Simulation summary

## TiLa2Te (space group No. 166)
PBEsol+SOC results
remark: not the ground state
total spin moment: 1.98 μB/formula unit

## UPa4 (space group No. 12)
r2SCAN meta-GGA results
total spin moment: 0.00 μB/formula unit

## Sc3Hg4C (space group Immm)
r2SCAN meta-GGA results
total spin moment: 1.0 μB/formula unit

## TaFe2Si (space group No. 225)
r2SCAN meta-GGA results
total spin moment: 0.00 μB/formula unit

## ZnCo5O8 (space group No. 216)
DFT (PBEsol) results
remark: another spin order may be lower
total spin moment: 3.00 μB/formula unit

## Mn4AgAu (space group P4/mmm)
r2SCAN meta-GGA results
total spin moment: 0.00 μB/formula unit

## EuCeP2 (space group No. 166)
r2SCAN+rVV10 results
total spin moment: 7.0 μB/formula unit

## β-AuSe
r2SCAN+rVV10 results
total spin moment: 0.00 μB/formula unit